Computed values

C$_{3}$Hf$_{8}$Si (space group #166) was studied in GGA-PBEsol, where its cell volume V (hexagonal axes, Z = 3) equals 632.7 Å³.
Within r2SCAN meta-GGA, TaPt5Cu2 (space group I4/mmm) is found to have a cell volume V (16 atoms) of 232.5 Å³.
Ta2CoAl3 (space group R-3m) was studied in HSE06 hybrid DFT, where its cell volume V (hexagonal axes) equals 260.6 Å³ and its number of formula units Z equals 3.
AgSc3As2Te2 (space group P-4m2) was studied in r2SCAN meta-GGA, where its cell volume V (Z = 1) equals 230.6 Å³ and its volume per atom equals 28.83 Å³.
Within optB86b-vdW, the Li-Cu compound LiCu$_{2}$ (space group #166) is found to have a cell volume V (hexagonal axes, Z = 3) of 109.3 Å³.
As$_{4}$Hg$_{2}$SiSn (space group #121) was studied in HSE06 hybrid DFT, where its cell volume V equals 419.0 Å³ and its number of atoms in the cell equals 16.
Within r2SCAN meta-GGA, CuInSiTe$_{4}$ (space group #82) is found to have a cell volume V (14 atoms) of 443.5 Å³.
Within GGA-PBEsol, AgGa3As2Te2 (space group P-4m2) is found to have a cell volume V (8 atoms) of 209.2 Å³ and a volume per atom of 26.16 Å³.
Within GGA-PBEsol, the Sc-Hf-Al compound ScHfAl (space group #129) is found to have a cell volume V (Z = 2) of 128.1 Å³.
Within MACE-MPA-0 (machine-learned potential), the Ni-Rh-Pd compound Ni$_{7}$RhPd$_{2}$ (space group #5) is found to have a cell volume V of 245.8 Å³, a number of atoms in the cell of 20 and a volume per atom of 12.29 Å³.
Within GGA-PBEsol, MgCu2-type Ru$_{2}$Th is found to have a cell volume V of 433.7 Å³ and a number of formula units Z of 8.
CdAlCl4 (space group P-1) was studied in HSE06+D3(BJ), where its cell volume V equals 321.2 Å³, its number of formula units Z equals 2 and its volume per atom equals 26.76 Å³.
silver bismuth oxide (AgBiO$_{2}$) (space group #166) was studied in GGA-PBE, where its cell volume V (hexagonal axes) equals 226.6 Å³ and its number of formula units Z equals 3.
Within r2SCAN meta-GGA, C15 Be$_{2}$Ta is found to have a cell volume V of 275.8 Å³ and a number of formula units Z of 8.
Within GGA-PBE, titanium platinum nickel germanide (Ti$_{2}$PtNiGe$_{2}$) (space group #115) is found to have a cell volume V of 99.18 Å³ and a number of formula units Z of 1.
Al$_{3}$As$_{3}$B$_{5}$N$_{5}$ (space group #156) was studied in SCAN+rVV10, where its cell volume V (16 atoms) equals 178.9 Å³.
molybdenum antimonide (Mo$_{3}$Sb) (space group #129) was studied in r2SCAN meta-GGA, where its cell volume V (Z = 2) equals 148.1 Å³.
Within r2SCAN meta-GGA, Ag3VSe4 (space group P-43m) (remark: doubtful: two programs disagree under PBEsol) is found to have a cell volume V of 233.3 Å³, a number of atoms in the cell of 8 and a volume per atom of 29.16 Å³.
Within HSE06 hybrid DFT, the Sc-Pd-Au compound Sc$_{2}$PdAu (space group #225) is found to have a cell volume V of 300.4 Å³, a number of formula units Z of 4 and a volume per atom of 18.77 Å³.
Within r2SCAN meta-GGA, calcium platinum silicide (CaPt$_{4}$Si$_{2}$) (space group #136) is found to have a cell volume V (14 atoms) of 229.3 Å³.
Within MACE-MPA-0 (machine-learned potential), Cd$_{4}$SSe$_{3}$ (space group #221) is found to have a cell volume V (8 atoms) of 184.0 Å³.
GeO$_{3}$Ti (space group #148) was studied in rev-vdW-DF2, where its cell volume V (hexagonal axes) equals 424.2 Å³ and its number of atoms in the cell equals 30.
the Mg-Mn-Sn compound MgMn$_{6}$Sn$_{6}$ (space group #191) was studied in r2SCAN meta-GGA, where its cell volume V (13 atoms) equals 254.0 Å³ and its volume per atom equals 19.54 Å³.
Within AM05, C$_{3}$MoNTi$_{3}$ (space group #38) is found to have a cell volume V (16 atoms) of 156.3 Å³.
Within r2SCANh, AgCu$_{2}$S$_{4}$Sb (space group #31) is found to have a cell volume V of 333.6 Å³ and a number of atoms in the cell of 16.
cesium cadmium tin selenide (Cs$_{2}$CdSn$_{3}$Se$_{8}$) (space group #19) was studied in vdW-DF3-opt2, where its cell volume V (Z = 4) equals 1846 Å³.
Within r2SCAN+SOC, zirconium zinc silicide (Zr$_{3}$Zn$_{4}$Si$_{2}$) (space group #189) is found to have a cell volume V (9 atoms) of 148.0 Å³ and a volume per atom of 16.45 Å³.
Within PET-OMat-S (machine-learned potential), platinum silicide (PtSi$_{2}$) (space group #64) is found to have a cell volume V of 379.1 Å³ and a number of formula units Z of 8.
Li2CrO2 (space group P-3m1) was studied in GGA-PBEsol (remark: not the ground state), where its cell volume V (5 atoms) equals 62.03 Å³.
Within SevenNet-l3i5 (machine-learned potential), rubidium manganese iodide (Rb$_{2}$MnI$_{6}$) (space group #225) is found to have a cell volume V of 1478 Å³, a number of formula units Z of 4 and a volume per atom of 41.05 Å³.
CaCu3O4 (space group Pm-3n) was studied in GGA-PBEsol, where its cell volume V (Z = 2) equals 168.7 Å³ and its volume per atom equals 10.54 Å³.
Within optB86b-vdW, thallium indium chloride (Tl$_{3}$In$_{2}$Cl$_{7}$) (space group #146) is found to have a cell volume V (hexagonal axes, 36 atoms) of 1222 Å³ and a volume per atom of 33.94 Å³.